First-principles data

* La3PTe2 (P-3m1): r2SCAN+rVV10 mean Bader effective charge Q$_B$ of La 1.56 e, mean Bader effective charge Q$_B$ of P -1.88 e, mean Bader effective charge Q$_B$ of Te -1.40 e
* Ac$_2$NiO$_6$Sn (P2$_1$/c, no. 14): r2SCAN+U principal EFG component V$_{zz}$ at the Sn site 0.87 ×10²¹ V/m², EFG asymmetry parameter η at the Sn site 0.68
* BiCu3Ni4O12 (Im-3): r2SCAN+DMFT at 600 K, paramagnetic paramagnetic DMFT band gap 0.0 eV
* Hg$_3$Mg$_2$Te$_5$ (I$\bar{4}$m2, no. 119), (001) in-plane biaxial strain of -0.8%: HSE06 strain perpendicular to the (001) plane 1.048 %
* O3-type sodium thiochromite, absolute temperature 600 K: r2SCAN median v$_g$ of heat-carrying phonons along the κ$_{max}$ direction 2.4 km s⁻¹, median τ$_{ph}$ (heat carriers, highest-κ direction) 2.4 ps
* CaIr$_2$NbV (I$\bar{4}$m2, no. 119): r2SCAN principal EFG component V$_{zz}$ at the Ca site 1.37 ×10²¹ V/m², EFG asymmetry parameter η at the Ca site 0.00, magnitude of C$_Q$(Ca) 1.35 MHz, highest NQR transition frequency for Ca 0.289 MHz, principal EFG component V$_{zz}$ at the Nb site 10.7 ×10²¹ V/m², EFG asymmetry parameter η at the Nb site 0.00
* SnGeO4 (I41md), Sb on Ge's site: r2SCAN with HSE06 band edges (remark: further charges may be stable) trap level E$_t$ − E$_v$ (0/+1) 3.04 eV, trap depth E$_c$ − E$_t$ (0/+1) 0.01 eV
* HfMg (Pmmn, no. 59): r2SCAN plasma energy ħω_p 2.53 eV, rms band velocity at the Fermi level 3.37 ×10⁵ m/s, λ × ρ$_0$ 29.0 ×10⁻¹⁶ Ω m², lowest Drude plasma frequency 1.68 eV, maximum plasma energy ħω_p 3.13 eV, best-axis ρλ 20.1 ×10⁻¹⁶ Ω m²
* LiYMo$_2$O$_8$ (lithium yttrium double molybdate) (P$\bar{1}$, no. 2): r2SCAN shifted to the HSE06 gap E$_{onset}$ (direct absorption, α = 1/μm) 4.78 eV, theoretical blueshift of the absorption onset from the bandgap 0.08 eV, E$_{onset}$ (direct absorption, α = 10/μm) 5.03 eV, direct optical absorption coefficient α at λ = 589 nm 0.00 per μm, η$_{max}$ of an ideal 0.5 μm thick solar cell (direct transitions only) 0.0 %
* AlAu$_6$Ga (I4/mmm, no. 139): r2SCAN maximum ρλ over the transport axes 11.2 ×10⁻¹⁶ Ω m²
* CaBi2HfO6 (R3), Ca on Bi's site, site 3a at 0 0 0.22, in the growth that favours it most: r2SCAN with HSE06 band edges ΔE$_f$(q = -1) with the Fermi energy at the VBM 1.71 eV
* I-42d CdSiAs2(110) on I-42d ZnGeAs2(110): r2SCAN+rVV10 with dielectric-dependent hybrid r2SCAN band edges (remark: not checked against measurements) valence band offset (CdSiAs$_2$ relative to ZnGeAs$_2$) -0.30 eV, conduction band offset (CdSiAs$_2$ relative to ZnGeAs$_2$) 0.27 eV